Calculated properties

* TlCdSF (R-3m): HSE06 hybrid DFT theoretical E_g^dir 2.36 eV, theoretical E_g^SOC 2.36 eV, theoretical lowest direct bandgap including spin-orbit interaction 2.36 eV